Calculated properties

Compound  Space group  Case  measured  Functional  Remark  Result
MgO  Fm-3m  -  band gap 7.77 eV  HSE06@PBE  -  computed smallest direct gap 6.516 eV
Al12Fe  Im-3, no. 204  -  -  PBEsol+DMFT at 600 K with a fixed double counting  -  magnetic ions' share of the states at the poorer edge of the gap by DMFT, taken as 0 if there is no gap or a wide band sets it 0.00 %
C4H14GaN  Pnma, no. 62  -  -  r2SCAN+rVV10  -  energy above hull 133 meV/atom; cohesive energy 3.73 eV/atom; density 1.35 g/cm³
copper thiocyanate  P63mc, no. 186  interstitial H, in the growth that favours it most  -  r2SCAN with HSE06 band edges  -  formation energy with Fermi level in mid gap 0.97 eV
Au3Pd4Cr  I4/mmm, no. 139  spins alternating (001) planes  -  GGA-PBEsol  -  lattice constant a 3.972 Å; lattice constant c 15.48 Å; density 14.53 g/cm³; mean distance to the nearest neighbour 2.745 Å
VAg3Te4  P-43m, no. 215  -  -  r2SCAN+rVV10  -  highest phonon frequency 266 cm-1; highest longitudinal phonon frequency at gamma 259 cm-1; mean phonon frequency 124 cm-1; Debye temperature of the mean phonon frequency 237 K; widest phonon gap 89 cm-1; zero point energy 23.0 meV/atom
InRuY2  Fm-3m, no. 225  -  -  r²SCAN  -  surface energy of the lowest termination of the easiest face 0.95 J/m²; work function of the lowest termination of the easiest face 2.81 eV
KNiAl2(PO4)3·2H2O  C2/c, no. 15  at 300 K  -  r2SCAN+U  -  cubic forces at classical thermal displacements percent of harmonic 14; tunnelling percent of conductivity 33
ordered Hf0.5Ti0.5Ir3  Fm-3m, no. 225  -  -  r²SCAN  -  density 19.28 g/cm³; mean distance to the nearest neighbour 2.759 Å; lattice constant a 7.804 Å; mean distance from the Ti site to its 12 nearest neighbours 2.759 Å
AgGaS2 (110) (I-42d) on MgGeP2 (110) (I-42d)  -  -  -  HSE  not checked against measurements  valence offset (film less substrate) -0.42 eV; conduction offset (film less substrate) -0.23 eV
Rh6V7  R-3m, no. 166  -  -  SevenNet-0 (machine-learned potential)  -  elastic constant C44 37.24 GPa; Poisson's ratio (Hill average) 0.371; longitudinal speed of sound in a polycrystal 6.069 km/s; transverse speed of sound in a polycrystal 2.749 km/s; elastic Debye temperature 377.8 K
V3S2Se4  P-3m1, no. 164  -  -  HSE06+D3(BJ)  -  density of states within about 0.2 eV of the Fermi level 0.061 states/eV per atom; spin polarisation near the Fermi level 30.67 %; largest spin moment on one atom 1.404 μB
Cu2La2O2SeS  P4mm, no. 99  -  -  r²SCAN  -  bulk modulus 86 GPa
alpha-Cu4Ti  -  Mo dopant on a Ti site, 1 in 6  -  GGA-PBEsol  doubtful: it relaxed to a cell whose proportions differ from the given one's by over 8%  density of states within about 0.4 eV of the Fermi level 0.602 states/eV per atom
Rb3SrB2O6  P-3m1, no. 164  -  -  r²SCAN  -  energy of formation -2.35 eV per atom
Zn3Ni2Zr  Imm2, no. 44  -  -  r²SCAN  -  net moment 0.00 μB per atom